First-principles data

According to DFT-r2SCAN, SnIr$_{3}$Sc$_{3}$P$_{2}$ (space group #174) has a volumetric mass density of 10.09 g/cm^3, a formation energy with respect to competing phases of 92 meV/atom, a cohesive energy per atom of 5.91 eV/atom and a total density of states (TDOS) at E$_{F}$ of 0.48 per eV per atom. According to perturbation theory for the dielectric response (r²SCAN), Cd3AsI3 (space group Pmm2) has an ε$_{∞}$ (polaron model input) of 5.47. According to r²SCAN+rVV10, TiGe$_{2}$O$_{6}$ (space group #162) has a volume per atom of 9.5 Å³ per atom. According to DFT-PBE, RbVBr3 (space group P63/mmc) has a maximum on-site magnetic moment of 2.38 μ_B, a volume magnetization μ$_{0M}$ of 0.00 T and a magnetic energy difference ΔE = E$_{other}$ − E$_{FM}$ (lowest-energy other order) of -155 meV per magnetic atom. Experimentally, it has an ordered moment of 1.53 μB (for V, neutron diffraction).